Q: What does r²SCAN+U give for FeSO4 (Pnma) (at T = 600 K)?
A: The frequency below which phonons contribute 50% of κ_L is 69 cm^-1 and the frequency below which phonons contribute 90% of κ_L is 240 cm^-1.

Q: What does r2SCAN give for Rb4Mg3H10 (Cmce) (at T = 300 K)?
A: The frequency below which phonons contribute 50% of κ_L is 39 cm^-1 and the frequency below which phonons contribute 90% of κ_L is 86 cm^-1.

Task: estimate the r2SCAN result for double perovskite Sr2InSbO6 (at T = 300 K).
Answer: frequency below which phonons contribute 50% of κ_L 67 cm^-1 and frequency below which phonons contribute 90% of κ_L 229 cm^-1

Q: What does r2SCAN give for Sr2ScAlO5 (Cmc2_1) (at T = 600 K)?
A: The frequency below which phonons contribute 50% of κ_L is 78 cm^-1 and the frequency below which phonons contribute 90% of κ_L is 390 cm^-1.

Task: estimate the r2SCAN result for cubic Mg2Si (at T = 600 K).
Answer: frequency below which phonons contribute 50% of κ_L 132 cm^-1 and frequency below which phonons contribute 90% of κ_L 238 cm^-1

Q: What does r²SCAN+U give for NiTa2Te2O10 (P-1) (at 600 K)?
A: The frequency below which phonons contribute 50% of κ_L is 55 cm^-1 and the frequency below which phonons contribute 90% of κ_L is 336 cm^-1.

Task: estimate the r²SCAN+rVV10 result for ZrTe5 (Cmcm) (at T = 300 K).
Answer: frequency below which phonons contribute 50% of κ_L 35 cm^-1 and frequency below which phonons contribute 90% of κ_L 94 cm^-1

Task: estimate the r2SCAN result for Ca2CrN3 (P-1) (at T = 600 K).
Answer: frequency below which phonons contribute 50% of κ_L 90 cm^-1 and frequency below which phonons contribute 90% of κ_L 288 cm^-1

Task: estimate the r²SCAN+U result for beta-NaMnO2 (at T = 600 K).
Answer: frequency below which phonons contribute 50% of κ_L 144 cm^-1 and frequency below which phonons contribute 90% of κ_L 493 cm^-1

Q: What does r²SCAN+U give for Ca2FeAlO5 (Ima2) (at 300 K)?
A: The frequency below which phonons contribute 50% of κ_L is 82 cm^-1 and the frequency below which phonons contribute 90% of κ_L is 467 cm^-1.

Task: estimate the r2SCAN result for Ca2MnAs2 (Ibam) (at T = 600 K).
Answer: frequency below which phonons contribute 50% of κ_L 46 cm^-1 and frequency below which phonons contribute 90% of κ_L 133 cm^-1

Task: estimate the r²SCAN+rVV10 result for monoclinic TaS3 (at T = 600 K).
Answer: frequency below which phonons contribute 50% of κ_L 52 cm^-1 and frequency below which phonons contribute 90% of κ_L 134 cm^-1

Q: What does r2SCAN give for Ca3Pd2 (R-3) (at 600 K)?
A: The frequency below which phonons contribute 50% of κ_L is 33 cm^-1 and the frequency below which phonons contribute 90% of κ_L is 86 cm^-1.

Q: What does r²SCAN+rVV10 give for ordered CaSe0.75S0.25 (P2/c) (at T = 300 K)?
A: The frequency below which phonons contribute 50% of κ_L is 62 cm^-1 and the frequency below which phonons contribute 90% of κ_L is 124 cm^-1.

Q: What does r2SCAN give for Ca2VN3 (C2/c) (at 300 K)?
A: The frequency below which phonons contribute 50% of κ_L is 77 cm^-1 and the frequency below which phonons contribute 90% of κ_L is 281 cm^-1.

Q: What does r²SCAN+U give for YCrTeO6 (P-31c) (at T = 300 K)?
A: The frequency below which phonons contribute 50% of κ_L is 78 cm^-1 and the frequency below which phonons contribute 90% of κ_L is 197 cm^-1.

Task: estimate the r2SCAN result for ordered MgSe0.5S0.5 (P3m1) (at T = 300 K).
Answer: frequency below which phonons contribute 50% of κ_L 63 cm^-1 and frequency below which phonons contribute 90% of κ_L 135 cm^-1

Q: What does r²SCAN+U give for InSnMoO6 (P4_2nm) (at T = 600 K)?
A: The frequency below which phonons contribute 50% of κ_L is 75 cm^-1 and the frequency below which phonons contribute 90% of κ_L is 202 cm^-1.

Task: estimate the r2SCAN result for Y2CF2 (P-3m1) (at T = 600 K).
Answer: frequency below which phonons contribute 50% of κ_L 91 cm^-1 and frequency below which phonons contribute 90% of κ_L 249 cm^-1

Task: estimate the r²SCAN+U result for Ca7NiIr2O12 (R32) (at T = 300 K).
Answer: frequency below which phonons contribute 50% of κ_L 56 cm^-1 and frequency below which phonons contribute 90% of κ_L 195 cm^-1

Q: What does r2SCAN give for BaGe2O5 (Cmce) (at T = 600 K)?
A: The frequency below which phonons contribute 50% of κ_L is 62 cm^-1 and the frequency below which phonons contribute 90% of κ_L is 312 cm^-1.

Task: estimate the r²SCAN+rVV10 result for Tl2SiS3 (P-1) (at T = 300 K).
Answer: frequency below which phonons contribute 50% of κ_L 20 cm^-1 and frequency below which phonons contribute 90% of κ_L 179 cm^-1

Q: What does r2SCAN give for Cu2ZnSiSeS3 (Cm) (at T = 600 K)?
A: The frequency below which phonons contribute 50% of κ_L is 35 cm^-1 and the frequency below which phonons contribute 90% of κ_L is 65 cm^-1.

Q: What does r²SCAN+rVV10 give for GaSe2 (P-1) (at T = 300 K)?
A: The frequency below which phonons contribute 50% of κ_L is 43 cm^-1 and the frequency below which phonons contribute 90% of κ_L is 102 cm^-1.